DFT results

Formula, Space group, Method, V_RPA [Å³ per atom]
Ag₂CdSnTe₄, "I4̄2m, No. 121", the RPA on the volume (on r2SCAN's orbitals), 33.26